Simulation summary

According to PBE+U, Fe1 Ge1 Na1 O4 [P213, no. 198] has a total spin moment per formula unit of 0.00 μB.
According to PBEsol+SOC, Fe2 Ni9 Si1 [P4/mmm, no. 123] (remark: another spin order may be lower) has a total spin moment per formula unit of 9.70 μB.
At the DFT-r2SCAN level, Ba3(BO3)P [P63/mmc] shows a total spin moment per formula unit of 0.00 μB.
At the r2SCAN+rVV10 level, Mo8 Ru1 S15 [Cm, no. 8] shows a total spin moment per formula unit of 0.00 μB.
At the PBE+U level, EuRh6GeSi3 [P-6m2] (remark: another spin order may be lower) shows a total spin moment per formula unit of 6.95 μB.
According to PBE+U, Mn2 O5 Sr1 [C2, no. 5] (remark: another spin order may be lower) has a total spin moment per formula unit of 6.11 μB.
At the r2SCAN+rVV10 level, CsBa3I6 [P21/m] shows a total spin moment per formula unit of 0.00 μB.
At the r2SCAN+rVV10 level, LiGa2AsTe2 [Cmc21] shows a total spin moment per formula unit of 0.00 μB.
According to r2SCANh, CuAlTe2 [I-42d] has a total spin moment per formula unit of 0.00 μB.
At the DFT-r2SCAN level, rock-salt SnSe shows a total spin moment per formula unit of 0.00 μB.
At the r2SCAN+rVV10 level, rhombohedral CrI3 shows a total spin moment per formula unit of 3.0 μB.
According to r2SCAN+U, Cs4 O12 Pu3 Tl1 [I4/mmm, no. 139] has a total spin moment per formula unit of 3.0 μB.
According to DFT-r2SCAN, La1 Rh4 Si4 [I422, no. 97] has a total spin moment per formula unit of 0.00 μB.
According to DFT-r2SCAN, W3Co2SiC [Fd-3m] has a total spin moment per formula unit of 3.11 μB.
According to r2SCAN+rVV10, Au3 Bi1 Rb2 Sr2 [R-3m, no. 166] has a total spin moment per formula unit of 0.00 μB.
According to MS2, cubic double perovskite Sr2AlTaO6 has a total spin moment per formula unit of 0.00 μB.
At the DFT-PBEsol level, CsK3NiO4 [Cm] (remark: another spin order may be lower) shows a total spin moment per formula unit of 2.00 μB.
At the SOGGA11 level, Cr2 Se2 Te2 Ti1 [Cm, no. 8] (remark: another spin order may be lower) shows a total spin moment per formula unit of 6.34 μB.
According to DFT-r2SCAN, B2 Zr1 [Cmmm, no. 65] has a total spin moment per formula unit of 0.00 μB.
At the DFT-r2SCAN level, Ag2 Pd1 Pt1 [R-3m, no. 166] shows a total spin moment per formula unit of 0.00 μB.
At the DFT-r2SCAN level, In1 Mo3 Se6 [Amm2, no. 38] (remark: the magnetic order is undecided) shows a total spin moment per formula unit of 0.31 μB.
At the DFT-r2SCAN level, Mn3 O4 Sr1 [Cmmm, no. 65] (remark: another spin order may be lower) shows a total spin moment per formula unit of 11.52 μB.
At the DFT-r2SCAN level, Bi2 Pd3 S2 [R-3m, no. 166] shows a total spin moment per formula unit of 0.00 μB.
According to DFT-r2SCAN, B5 C1 Ta4 [Cmcm, no. 63] has a total spin moment per formula unit of 0.00 μB.